Compound; Space group; System; Method; Remark; Result
TlClO3; R3m; negative charge carriers (e⁻); HSE06 + spin-orbit coupling; -; "maximum power factor divided by relaxation time at 300 K 18 ×10¹⁰ W/(m K² s); maximum power factor divided by relaxation time at 600 K 52 ×10¹⁰ W/(m K² s); maximum power factor divided by relaxation time at 900 K 77 ×10¹⁰ W/(m K² s)"
BaPt5Sn2; Immm; -; DFT-r2SCAN; -; "imaginary part of the interband dielectric function at 3 eV 8.6; imaginary part of the interband dielectric function at 5 eV 6.3"
WSiC2; Pmn21; -; DFT-HSE06; -; density of states N(E) averaged over approximately EF ± 0.2 eV 0.322 states/eV per atom
TaMo5Rh2; P-4m2; on the lattice of TaV5Rh2; HSE03+SOC; -; density of states N(E) averaged over approximately EF ± 0.2 eV 0.900 states/eV per atom
SrRhBi2; Cmcm; -; r2SCAN+rVV10; -; E_form -0.57 eV atom⁻¹
In4Se3; Pnnm; point defect V_In, site 4g at 0.1 0.43 0; DFT-HSE06; -; "transition level ε(0/-1) measured from the VBM 0.00 eV; transition level ε(0/-1) measured down from the CBM 0.60 eV"
Mo3MnInSnC2; P3m1; 2 + 2 superlattice; DFT-r2SCAN; -; net magnetization 0.22 μ_B/atom
W(110) on top of Ta-terminated tungsten carbide-type TaN(0001); -; -; r2SCAN+rVV10; -; "work of separation 6.88 J m⁻²; W_adh (upper limit 2 × metal surface energy) 6.88 J m⁻²; contact angle (CA) 40.7 degrees; separation between the metal and substrate slabs 2.38 Å"
V2PdN; Pmmn; -; DFT-r2SCAN; -; "mean net atomic charge of V from Bader analysis 1.25 e; mean net atomic charge of Pd from Bader analysis -0.74 e; mean net atomic charge of N from Bader analysis -1.75 e"
ScNi5 on c-BN(001); -; -; DFT-r2SCAN; -; interfacial energy σ 3.44 J m⁻²
YScSb2; P4/mmm; -; r2SCAN+rVV10; -; "Y 4d PDOS per atom integrated over occupied states 2.1; Sc 3d PDOS per atom integrated over occupied states 1.7; centre of gravity of the occupied Sc 3d states with respect to the Fermi energy -2.05 eV; Sb 5s PDOS per atom integrated over occupied states 1.6; centre of gravity of the occupied Sb 5s states with respect to the Fermi energy -9.21 eV; Sb 5p PDOS per atom integrated over occupied states 4.0"
Sr3LaFe4O12; Im-3m; -; r2SCAN+U; -; "abs. cross section per particle volume (small sphere in water, 400–700 nm) 11 μm²/μm³; abs. cross section per particle volume (small sphere in water, 700–1350 nm) 20 μm²/μm³"
ScTi2O5; Cc; -; r2SCAN+U and HSE06; -; "single-crystal elastic constant C44 89.7 GPa; single-crystal elastic constant C55 81.3 GPa; single-crystal elastic constant C66 93.1 GPa; single-crystal elastic constant C15 27.1 GPa; single-crystal elastic constant C25 10.5 GPa; single-crystal elastic constant C35 -11.1 GPa"
Sn2GeTe3; Pm; -; r2SCAN+rVV10; -; "hole eff. mass (17° from c) 0.059 m0; effective mass of holes at 17° to the bc-plane normal 0.11 m0; effective hole mass parallel to b 0.17 m0"
TiAu4In; Pmmm; -; DFT-r2SCAN; -; "fractional change in magnetic moment per fractional change in volume 1.94; bulk modulus under hydrostatic loading 128 GPa"
Ta3Ru; P4/mmm; -; DFT-r2SCAN; -; "volumetric mass density 15.91 g/cm³; decomposition energy (negative if stable) -28 meV atom⁻¹; energy of cohesion 7.85 eV atom⁻¹; Fermi-level density of states 0.36 per eV per atom"
F-43m ZrCoBi(110) on Fm-3m Rb2S(110); -; -; r2SCAN+rVV10; -; "work of separation 0.98 J m⁻²; minimum atom–atom distance between film and substrate 2.34 Å; interface dipole potential 2.71 eV"
Cu2InSe3; Cc; -; r2SCAN+rVV10; -; compression modulus 69 GPa
Y2FeIr4Ge3; P-4m2; -; DFT-r2SCAN; -; "Ge 4s PDOS per atom integrated over occupied states 1.4; centre of gravity of the occupied Ge 4s states with respect to the Fermi energy -9.85 eV; Ge 4p PDOS per atom integrated over occupied states 2.9; centre of gravity of the occupied Ge 4p states with respect to the Fermi energy -4.30 eV"
BeHg2Zn2Se5; I-4m2; -1.2% uniaxial strain along [100]; TASK; -; calculated band-gap energy 1.44 eV
PdCu4; P42/m; -; DFT-r2SCAN; -; worst-axis ρ0λ 10.9 ×10⁻¹⁶ Ω m²
SnTeSe4; C2/m; -; LDA (VWN); doubtful: the gap is so narrow that the bands may be crossed or inverted; calculated Eg (direct) 0.561 eV
AgCuAsS4; I-4; -; DFT-r2SCAN; -; "Ag 4d partial density of states at the Fermi level per eV per Ag atom 0.45; Cu 3d partial density of states at the Fermi level per eV per Cu atom 0.91; As 4s partial density of states at the Fermi level per eV per As atom 0.012; As 4p partial density of states at the Fermi level per eV per As atom 0.028; S 3p partial density of states at the Fermi level per eV per S atom 0.68"
FeCoP2; Pmc21; -; DFT-r2SCAN; -; "plasma energy 2.78 eV; RMS Fermi velocity 4.66 ×10⁵ m/s; ρ0 × λ 30.7 ×10⁻¹⁶ Ω m²; smallest principal plasma frequency 2.45 eV; highest plasma frequency ωp in any direction 3.24 eV; product of resistivity and electron mean free path along the most favourable axis 20.3 ×10⁻¹⁶ Ω m²"
AuCuF6; R-3; +3% shear strain between [0001] and [11-20]; DFT-HSE06; doubtful; calculated band-gap energy 0.51 eV
ordered Mg0.5Cd0.5Te0.5Se0.5; R3m; point defect N_Se, in the growth that favours it most; r2SCAN+rVV10 with HSE06 band edges; -; "E_form at the VBM (q = 0) 2.38 eV; E_form at the VBM (q = -1) 2.49 eV"
ordered Sn0.5Ge0.5Se0.125S0.125Te0.75; P-1; +2.4% biaxial strain in the (001) plane, other dimensions held; AM05; -; calculated Eg (direct) 0.198 eV
NiAu3; P63/mmc; -; revTPSS; -; mean atomic volume 15.4 Å3/atom
amorphous HfSiO4; -; S on O's site; DFT-HSE06; "this method missed its lab check; a learned potential made the glass; only 2 of 6 sites gave a value"; trap level σ over sites (vertical transition +1 → +2, energies from Ev) 0.09 eV
La7Pd2Zn; P4/mbm; -; DFT-r2SCAN; -; "energy above the hull (EAH) 0.0 meV atom⁻¹; energy of cohesion 4.15 eV atom⁻¹; volumetric mass density 6.74 g/cm³"
CaLaFe2O6; P21/m; -; DFT-HSE06; -; calculated direct gap Eg^dir 0.27 eV
TlTiSbO6 (0001); P312; -; DFT-r2SCAN; -; surface energy 0.88 J m⁻²